NbWB$_3$ (space group Cmcm)
functional: r²SCAN
remark: metallic, and in good metals electrons carry most of the heat
Pugh's ratio B/G: 1.47
P-wave velocity V$_P$: 7.62 km s⁻¹
shear wave velocity: 4.55 km s⁻¹
average sound speed v$_{avg}$: 5.03 km s⁻¹
characteristic Debye temperature Θ: 703 K
theoretical minimum κ$_L$: 2.0 W m-1 K-1